{"compound": "CsMgAgSe₂", "space_group": "Cmme, No. 67", "method": "mBJ", "electron band mass [m_0]": 0.45}
{"compound": "Cs4CdZnSn2", "space_group": "C2/m", "method": "DFT-r2SCAN", "electron band mass [m_0]": 0.62}
{"compound": "Fr₂ZnF₆", "space_group": "Fm3̄m, No. 225", "method": "DFT-r2SCAN", "electron band mass [m_0]": 21.00}
{"compound": "rhombohedral indium oxide", "system": "+2.25% shear deformation between [11̄00] and [112̄0]", "method": "r²SCAN+D4", "electron band mass [m_0]": 0.19, "expt.": "unstrained In2O3 (Ia-3): electron mass = 0.3 m_e (crystalline)"}
{"compound": "ScSn2TaO6", "space_group": "Amm2", "method": "DFT-PBEsol", "electron band mass [m_0]": 0.36}
{"compound": "SrZrSi2O7", "space_group": "C2", "method": "MS2", "electron band mass [m_0]": 2.52}
{"compound": "tin monoxide", "space_group": "Cmce, No. 64", "system": "pressurized to 2 GPa", "method": "GLLB-SC", "electron band mass [m_0]": 0.30}
{"compound": "HfNAt", "space_group": "Pmmn, No. 59", "method": "r²SCAN+D3(BJ)", "electron band mass [m_0]": 0.40}
{"compound": "Cs₂SeF₂Br₂Cl₂", "space_group": "Fmmm, No. 69", "method": "DFT-r2SCAN", "electron band mass [m_0]": 0.72}
{"compound": "C₆H₇NO₃", "space_group": "P2₁/m, No. 11", "system": "pressurized to 3 GPa", "method": "HSE03", "electron band mass [m_0]": 2.40}
{"compound": "TlGaF₆", "space_group": "R3̄, No. 148", "system": "biaxially strained by -1.5% in the (0001) plane", "method": "DFT-HSE06", "electron band mass [m_0]": 0.54}
{"compound": "BaSrBiF", "space_group": "P4/nmm, No. 129", "method": "DFT (LDA)", "electron band mass [m_0]": 0.58}
{"compound": "IrAsS", "space_group": "Pca2₁, No. 29", "method": "DFT-r2SCAN", "electron band mass [m_0]": 0.68}
{"compound": "Rb₂SrCdP₂", "space_group": "P4̄m2, No. 115", "method": "WC", "electron band mass [m_0]": 0.14}
{"compound": "Rb₃La₂DySe₆", "space_group": "C2/m, No. 12", "method": "r²SCAN+rVV10", "electron band mass [m_0]": 0.61}
{"compound": "Ca₄Ta₆O₁₉", "space_group": "I23, No. 197", "method": "DFT-r2SCAN", "electron band mass [m_0]": 0.69}
{"compound": "C₅H₈N₂", "space_group": "P2₁/c, No. 14", "method": "r²SCAN+rVV10", "electron band mass [m_0]": 3.90}
{"compound": "ZnNiF₄", "space_group": "P1̄, No. 2", "method": "r²SCAN+U", "electron band mass [m_0]": 0.70}
{"compound": "rhombohedral boron nitride", "system": "+4.5% shear deformation between [11̄00] and [112̄0]", "method": "GFN1-xTB (tight binding)", "remark": "doubtful", "electron band mass [m_0]": 1.09}
{"compound": "RbRhSe₂", "space_group": "R3̄m, No. 166", "method": "DFT (LDA)", "electron band mass [m_0]": 0.25}
{"compound": "CaSiH₆", "space_group": "R3̄, No. 148", "method": "DFT-r2SCAN", "electron band mass [m_0]": 0.42}
{"compound": "Sn₂GeS₅Se", "space_group": "P3m1, No. 156", "method": "DFT-r2SCAN", "electron band mass [m_0]": 0.52}
{"compound": "C₆H₈N₂O₂S", "space_group": "P1̄, No. 2", "method": "r²SCAN+rVV10", "electron band mass [m_0]": 3.30}
{"compound": "NaAlSeS", "space_group": "Cc, No. 9", "method": "DFT-r2SCAN", "electron band mass [m_0]": 0.28}
{"compound": "CaGeBr₄", "space_group": "C2/m, No. 12", "method": "r²SCAN+rVV10", "electron band mass [m_0]": 0.53}
{"compound": "AlGeSi₂Te", "space_group": "R3̄m, No. 166", "method": "r²SCAN+rVV10, without spin-orbit coupling, over all directions", "electron band mass [m_0]": 0.45}
{"compound": "Cs₂Cd₂Te₂Se", "space_group": "C2/m, No. 12", "method": "r²SCAN+rVV10", "electron band mass [m_0]": 0.41}
{"compound": "half-Heusler ScPdSb", "space_group": "F4̄3m, No. 216", "method": "DFT-r2SCAN", "electron band mass [m_0]": 0.75}
{"compound": "Ga₂Al₂S₂Te₃Se", "space_group": "P1, No. 1", "method": "DFT-r2SCAN", "electron band mass [m_0]": 0.49}
{"compound": "AgCdCl₄", "space_group": "P2₁/c, No. 14", "method": "r²SCAN+rVV10", "electron band mass [m_0]": 11.00}
{"compound": "foordite tin niobate", "system": "uniaxial strain ε = -2.4% along [100]", "method": "DFT-PBEsol", "electron band mass [m_0]": 1.70}
{"compound": "K4CdAs2", "space_group": "R-3m", "method": "optB88-vdW", "electron band mass [m_0]": 0.22}